Calculated properties

[HSE06] Sc2ZrCoCu2Al3 (No. 38), neutral vacant zirconium site, 36-atom cell: density of states within about 0.4 eV of the Fermi level = 0.605 states/eV per atom